Computed values

Q: What does LDA+U give for zinc silicon nitride (I-42d, #122) ((110) biaxial strain, ε∥ = +2%, ε⊥ = 0)?
A: The calculated band-gap energy is 3.33 eV.

Q: What does DFT-r2SCAN give for the Li-Ga compound LiGa2 (Imma, #74)?
A: The calculated band-gap energy is 0.00 eV.

Q: What does DFT-HSE06 give for Cs3HTe (Pm-3m, #221)?
A: The calculated band-gap energy is 3.06 eV.

Task: estimate the DFT-HSE06 result for gadolinium(III) iodide (R-3, #148).
Answer: calculated band-gap energy 3.66 eV

Q: What does DFT-HSE06 give for LuO4Y (Cm, #8)?
A: The calculated band-gap energy is 5.85 eV.

Q: What does DFT-r2SCAN give for Hg3SSeTe (Cm, #8) (with the lattice vectors of Cd3SSeTe)?
A: The calculated band-gap energy is 0.00 eV.

Q: What does mTASK give for TiAuIn2 (P4/mmm)?
A: The calculated band-gap energy is 0.00 eV.

Task: estimate the DFT-HSE06 result for CsZnScSe3 (cesium zinc scandium selenide) (Cmcm, #63).
Answer: calculated band-gap energy 2.59 eV

Task: estimate the HSE06+D3(BJ) result for BrErSe (Pmmn, #59) (remark: not the ground state).
Answer: calculated band-gap energy 3.05 eV

Task: estimate the v2-sregTM result for RaSr2PdO5 (radium strontium palladium oxide) (Immm, #71) (under uniaxial strain of -1.6% in the [010] direction).
Answer: calculated band-gap energy 0.00 eV

Task: estimate the revPBE+D3 result for TlCuSe2 (thallium copper selenide) (I-42d, #122).
Answer: calculated band-gap energy 0.00 eV

Measurements on unstrained SnS (Pnma) find a band gap of 1.1 eV.
Task: estimate the AM05+SOC result for α-SnS (Pnma) (-1.5% uniaxial strain along [010]).
Answer: calculated band-gap energy 0.83 eV

Q: What does DFT-HSE06 give for ScCm(BO3)2 (R-3, #148)?
A: The calculated band-gap energy is 5.99 eV.

Q: What does DFT-HSE06 give for C6H11Cl5OZr (P-1, #2)?
A: The calculated band-gap energy is 4.74 eV.

Task: estimate the DFT-PBEsol result for PdNi2InSb (palladium nickel indium antimonide) (P3m1, #156) (ε_biax = +1% in the (0001) plane).
Answer: calculated band-gap energy 0.00 eV

Task: estimate the DFT-HSE06 result for Ba3CeSe7 (barium cerium selenide) (Imm2, #44).
Answer: calculated band-gap energy 1.75 eV